{"formula": "Ta3TiSi2", "sg": "Fmm2", "xc": "GGA-PBEsol", "lowest Γ-point phonon frequency excluding acoustic modes (imaginary reported as negative) [cm-1]": 113.5}
{"formula": "non-crystalline Y2O3-doped ZrO2 (18.3 mol% Y2O3)", "xc": "r2SCAN with HSE06's shift", "remark": "a learned potential made the glass", "calculated Tauc band gap [eV]": 5.076, "index of refraction at 633 nm": 2.124}
{"formula": "Pu2NiKS4", "sg": "Cmcm", "xc": "r²SCAN", "net spin moment [μB per atom]": 1.12}
{"formula": "CdMgS2", "sg": "P3m1", "xc": "r²SCAN", "C11 [GPa]": 86.1, "C12 [GPa]": 50.3, "C13 [GPa]": 43.3, "C33 [GPa]": 93.6, "C44 [GPa]": 16.5, "C14 [GPa]": -0.1}
{"formula": "Pt2Cu5Au2", "sg": "C2/m", "xc": "r²SCAN", "ħω_p [eV]": 5.82, "vF,rms [×10⁵ m/s]": 6.82, "bulk resistivity × electron mean free path [×10⁻¹⁶ Ω m²]": 10.8, "ħω_p,min [eV]": 5.30, "ωp,max [eV]": 6.53, "ρλ product along the best axis [×10⁻¹⁶ Ω m²]": 7.83}
{"formula": "ReMgBa2N4", "sg": "P2_1/m", "xc": "r²SCAN", "imaginary part of the interband dielectric function at 0.5 eV": 9.4, "imaginary part of the interband dielectric function at 0.75 eV": 5.2, "imaginary part of the interband dielectric function at 1 eV": 4.0, "imaginary part of the interband dielectric function at 1.25 eV": 2.8, "imaginary part of the interband dielectric function at 1.5 eV": 1.9, "imaginary part of the interband dielectric function at 2 eV": 1.1}
{"formula": "NiInCo4", "sg": "P-6m2", "xc": "r2SCAN+rVV10", "elastic modulus C13 [GPa]": 103.1, "elastic modulus C33 [GPa]": 293.7, "elastic modulus C44 [GPa]": 84.09, "maximum atom-resolved spin moment [μ_B]": 2.058, "orbital moment of the most magnetic element [μ_B]": 0.081, "VRH Poisson's ratio": 0.290}
{"formula": "TiInCoS3", "sg": "P2_1/m", "xc": "r²SCAN", "C11 [GPa]": 41.3, "C12 [GPa]": 7.2, "C13 [GPa]": 19.6, "C22 [GPa]": 111, "C23 [GPa]": 20.2, "C33 [GPa]": 88.8}
{"formula": "C8H10MnN12", "sg": "P-1", "xc": "r2SCAN+rVV10 shifted to the HSE06 gap", "calculated absorption edge offset above Eg [eV]": 1.02, "photon energy at which the direct absorption coefficient reaches 10 μm⁻¹ [eV]": 4.38, "α_direct at λ = 589 nm [per μm]": 0.00, "theoretical maximum power conversion efficiency of a 0.5 μm thick solar cell from direct absorption [%]": 1.6}
{"formula": "TiZnRbCl6", "sg": "C2", "xc": "r2SCAN+U+rVV10", "⟨μ_spin(Ti)⟩ including induced moments [μ_B]": 1}
{"formula": "AlLiRb2F6", "sg": "P-3m1", "xc": "r²SCAN", "lowest Γ-point phonon frequency excluding acoustic modes (imaginary reported as negative) [cm-1]": 48.52}
{"formula": "Ba3CaSn2", "sg": "Ibam", "case": "Ba and Ca on each other's sites, charge: 0", "xc": "r²SCAN", "energy required to interchange two atoms on nearby lattice sites [eV]": 0.21}